First-principles data

| crystal | symmetry | case | theory | four-phonon contribution to the total scattering rate of heat-carrying phonons at 300 K (BTE, r2SCAN) [%] | thermal-conductivity-weighted median phonon mean free path at 300 K from r2SCAN BTE calculations [nm] |
|---|---|---|---|---|---|
| hexagonal Sc<sub>2</sub>InO (scandium indium oxide) | P6<sub>3</sub>/mmc, hexagonal | temperature: 300 | r²SCAN | 9.2 | 23.8 |
| orthorhombic MgAlCrS<sub>4</sub> (magnesium aluminum chromium sulfide) | Pnma, orthorhombic | temperature: 300 | r2SCAN+rVV10 | 4.4 | 57.0 |
| monoclinic Ni<sub>5</sub>Al<sub>6</sub>O<sub>14</sub> (nickel aluminum oxide) | P2/m, monoclinic | temperature: 300 | r²SCAN | 4.2 | 42.0 |
| MnIrBr6 | R-3, no. 148 | temperature: 300 | r²SCAN | 7.0 | 14.1 |